Co2Y2B2C (space group C2/m) was studied in r²SCAN, where its 4d orbital population per Y atom (occupied states) equals 2.1, its 3d orbital population per Co atom (occupied states) equals 7.7, its mean energy of the filled cobalt 3d states measured from the Fermi level equals -2.84 eV, its 2p orbital population per B atom (occupied states) equals 2.5, its mean energy of the filled boron 2p states measured from the Fermi level equals -3.18 eV and its 2p orbital population per C atom (occupied states) equals 3.2.

BiNiO(AsO4) (space group P-1) was studied in r²SCAN+U, where its vibrational Helmholtz free energy at 50 K equals 67 meV per atom, its vibrational Helmholtz free energy at 100 K equals 65 meV per atom, its vibrational Helmholtz free energy at 200 K equals 55 meV per atom, its vibrational Helmholtz free energy at 298 K equals 37 meV per atom, its vibrational Helmholtz free energy at 600 K equals -54 meV per atom and its vibrational Helmholtz free energy at 1000 K equals -229 meV per atom.

Within r²SCAN, WZn2MgO6 (space group R3) is found to have a largest linear electro-optic coefficient of 13.9 pm/V, a largest EO figure of merit n³r of 136 pm/V and a maximum electro-optic figure of merit n³r/ε (ε along the field) of 3.87 pm/V.

W replacing Hf (8-fold site) in In3Hf5 (space group P63/mcm) (1/20 substitution) was studied in HISS, where its density of states within about 0.4 eV of the Fermi energy equals 0.508 states/eV per atom.

Within r²SCAN, Cu2TiZr (space group Fm-3m) is found to have a net magnetic moment μ of 0.46 μ_B/atom.

Within WC, a (10-10)-oriented surface of GaIn2AgSc4 (space group R-3m) (film thickness 7.0 Å) (remark: doubtful: it includes the strain energy of another functional's geometry) is found to have a specific surface energy of 1.42 J/m2.

Within r²SCAN, PuAc6O12 (space group R-3) is found to have a m(Pu) of 2.12 Bohr magnetons.

BaAs (space group P-6m2) was studied in r²SCAN+rVV10, where its bulk modulus B0 equals 36 GPa.

Ni2Sr3O5 (space group Immm) was studied in r²SCAN+U, where its crystallographic density Dx equals 5.64 g cm⁻³ and its E_compound − E_competing phases equals 96 meV per atom.

GaLa2P (space group Cmcm) was studied in r²SCAN+rVV10, where its mean Bader effective charge QB of La equals 1.52 e, its mean Bader effective charge QB of Ga equals -1.22 e and its mean Bader effective charge QB of P equals -1.82 e.

Within r²SCAN+rVV10, Cs2KSbBr6 (space group P21/c) is found to have a Sb–Br nearest-neighbor distance of 2.80 Å, a K–Br nearest-neighbor distance of 3.14 Å and a Cs–Br nearest-neighbor distance of 3.59 Å.

Within r²SCAN with HSE06's shift, a-Si-Ba-Zr-O (cation ratio Si:Ba:Zr = 58:26:16) (remark: a learned potential made the glass) is found to have a calculated E_Tauc of 5.784 eV and a RI at 633 nm of 1.684.

Within r²SCAN, V2Ir3Zn (space group P4/mmm) is found to have a shear elastic modulus of 124 GPa, a Young modulus of 320 GPa, a Poisson's ratio (μ) of 0.29, a crystallographic density Dx of 15 g cm⁻³, a B of 254 GPa and a Ranganathan–Ostoja-Starzewski anisotropy index of 0.45.

C10H14Cu2N4O8 (space group P-1) was studied in r²SCAN+rVV10, where its me* along [011] equals 13 m_e.

A (11-20)-oriented surface of HgNaF3 (space group R3c) (film thickness 8.8 Å) was studied in PBEsol, where its calculated smallest valence-to-conduction band gap at the same k-point equals 2.126 eV.

amorphous germanium-arsenic-antimony-sulfur (16 at.% Ge, 6 at.% As, 10 at.% Sb and 68 at.% S) was studied in r²SCAN+rVV10 (remark: a learned potential made the glass; its conductivities tend to be high), where its Cahill minimum lattice thermal conductivity at 300 K equals 0.31 W m-1 K-1, its Cahill-Pohl minimum thermal conductivity at high temperature equals 0.31 W m-1 K-1, its longitudinal sound speed cL equals 2.44 km/s and its transverse speed of sound equals 1.36 km/s.

Within r²SCAN+rVV10 and r²SCAN, tin selenohypodiphosphate (space group Pc) is found to have an electron polaron coupling constant α of 1.80, an electron polaron binding energy of 28 meV, a conduction-band polaron mass of 0.87 m_e, a valence-band Fröhlich constant of 2.06, a hole polaron stabilization energy of 32 meV and a polaron effective mass mp* (holes) of 1.2 m_e.

Within r²SCAN, a self-trapped hole in YSi3N5 (space group P212121) is found to have a polaron stabilization energy of 0.58 eV, a level energy relative to the VBM (E − E_VBM) of 1.54 eV, a lattice distortion energy of 0.96 eV and a hopping activation energy Ea of 0.15 eV.

Li4GeSiO6 (space group C2) was studied in r²SCAN shifted to the HSE06 gap, where its zero-frequency electronic refractive index equals 1.73, its high-frequency dielectric constant equals 3.00, its real part of the complex refractive index at 589 nm equals 1.75, its birefringence Δn at long wavelengths equals 0.037, its double refraction for 589 nm light equals 0.039 and its Abbe number equals 76.

Within r²SCAN+rVV10, AlInAs2 (space group R3m) (for T = 600 K) is found to have a cubic anharmonic force as a percentage of the harmonic force at classical thermal displacements of 24, a four-phonon percentage of the total scattering rate of heat-carrying phonons of 23 and a percentage of lattice thermal conductivity from wave-like tunnelling of 1.

K6TiF12 (space group R-3) was studied in HSE06, where its calculated band-gap energy equals 0.00 eV.

Within r²SCAN+rVV10, a hexagonal WS2(0001)/cubic MgAl2O4(111) stack is found to have a work of separation per unit area of 0.79 J/m2, a minimum distance across the interface d_min of 2.32 Å and an interfacial dipole energy of 0.68 eV.

Within PBEsol, antiperovskite Mg3NSb (at 15 gigapascals) (remark: without LO-TO splitting) is found to have an ω_max(Γ) of 591 cm-1.

AlGa2Ir2FeTi3 (space group Amm2) was studied in r²SCAN, where its mean atomic volume equals 14.7 Å^3/atom.

Cu2CdSnS2Se2 (space group C2) (-0.75% biaxial strain in the (001) plane) was studied in PET-OMAD-S (machine-learned potential), where its frequency of the lowest Γ-point optical mode (negative values denote imaginary frequencies) equals 49.70 cm-1.

Within r²SCAN, Nb3S5 (space group P1) is found to have a mean Bader effective charge QB of Nb of 1.61 e and a mean Bader effective charge QB of S of -0.97 e.

The F-In pair (F_N–In_Ga) in gallium nitride was studied in r²SCAN, where its energy of the lowest-lying structure found with net charge +2 and pair distance 3.23 Å, referenced to the closest pair equals 0.08 eV, its energy of the lowest-lying structure found with net charge +2 and pair distance 3.73 Å, referenced to the closest pair equals 0.12 eV, its energy of the lowest-lying structure found with net charge +2 and pair distance 3.74 Å, referenced to the closest pair equals 0.12 eV and its energy of the lowest-lying structure found with net charge +2 and pair distance 4.54 Å, referenced to the closest pair equals 0.14 eV.

Pt4Ba3Ge4 (space group Immm) was studied in r²SCAN, where its absorptive part of the interband relative permittivity at 0.5 eV equals 58, its absorptive part of the interband relative permittivity at 0.75 eV equals 27, its absorptive part of the interband relative permittivity at 1 eV equals 26, its absorptive part of the interband relative permittivity at 1.25 eV equals 27, its absorptive part of the interband relative permittivity at 1.5 eV equals 23 and its absorptive part of the interband relative permittivity at 2 eV equals 11.

Within r²SCAN+rVV10 shifted to the HSE06 gap, Ge3TeSe2 (space group Cmc21) is found to have a calculated absorption onset energy minus bandgap of 1.07 eV, a direct absorption onset at α = 10 μm⁻¹ of 1.96 eV and an ideal solar cell efficiency η (thickness L = 0.5 μm, direct absorption) of 9.8 %.

La2TeSeO6F2 (space group P1) was studied in WC (remark: doubtful: it includes the strain energy of another functional's geometry), where its ΔHf equals -2.39 eV atom⁻¹.

Rb7H5Se (space group Cmcm) was studied in r²SCAN+rVV10, where its mean Bader basin volume V_Bader of Rb equals 32.1 Å³, its mean Bader basin volume V_Bader of H equals 21.4 Å³ and its mean Bader basin volume V_Bader of Se equals 49.8 Å³.

Within r²SCAN+rVV10 with HSE06 band edges, Cl replacing S in β-tin monosulfide (space group Cmcm) (remark: By its imaginary polar vibration the perfect crystal would distort at 0 K, and these numbers are for the undistorted form) is found to have a transition level ε(1+/0) measured from the VBM of 0.56 eV and a transition level ε(1+/0) measured down from the CBM of 0.00 eV.